Calculated properties

Calculations on cubic BiTlNa2 [No. 225] with r2SCAN with spin-orbit coupling yield an E_inv (r2SCAN, negative for inverted bands) of -0.16 eV.